Computed values

## ZnHfO3 (R3c)
vdW-DF results
volume of the unit cell (hexagonal axes): 367.0 Å³
number of atoms in the cell: 30

## Sc₂SiGeO₇ (Cm, no. 8)
rigid-ion Morse (force field) results
volume of the unit cell: 266.9 Å³
number of formula units Z: 2

## TaCuAl (Imma)
HSE06 hybrid DFT results
unit cell volume: 173.4 Å³
number of formula units Z: 4

## Ce3PdIn11 (P4/mmm)
r2SCAN meta-GGA results
cell volume V (Z = 1): 377.2 Å³